DFT results

* LaScNiO4 (space group I4mm): MACE-MPA-0 (machine-learned potential) cell volume 172.1 Å³, number of atoms in the cell 14
* Ir3In (space group Pm-3m): r2SCAN cell volume (4 atoms) 62.15 Å³